DFT results

Formula & Theory & Remark & Hole barrier [eV] \\
\hline
a-Ge₀.₆Al₀.₄O₁.₃₁N₀.₃₃ in contact with 4H-SiC & r2SCAN with hybrid band edges & a learned potential made the glass & 2.099 \\
crystalline Cr₃Zr in contact with a-HfO₂, with 7 interfacial O atoms per nm² & r2SCAN with HSE06 band edges & a learned potential made the glass; doubtful & 4.266 \\
Fe₃Os in contact with a-Al₂O₃ & r2SCAN with HSE06 band edges & a learned potential made the glass; doubtful & 3.85 \\
Be₃Au in contact with a-Al₂O₃ & r2SCAN with HSE06 band edges & a learned potential made the glass; doubtful & 4.385 \\